First-principles data

When orthorhombic Zn2CuY2 [Immm, #71] is calculated with r2SCAN, the Y 4d electron count per atom (filled states) is 2.4, the occupied Y 4d band center relative to the Fermi level is -1.68 eV, the Cu 3d electron count per atom (filled states) is 9.7, the occupied Cu 3d band center relative to the Fermi level is -3.14 eV, the Zn 3d electron count per atom (filled states) is 9.9 and the occupied Zn 3d band center relative to the Fermi level is -7.39 eV. When triclinic C12H8ClN3OS [P-1, #2] is calculated with r2SCAN+rVV10, the N 2p electron count per atom (filled states) is 3.1, the occupied N 2p band center relative to the valence band maximum is -5.71 eV, the S 3p electron count per atom (filled states) is 4.4, the occupied S 3p band center relative to the valence band maximum is -1.63 eV, the Cl 3p electron count per atom (filled states) is 5.1 and the occupied Cl 3p band center relative to the valence band maximum is -3.78 eV.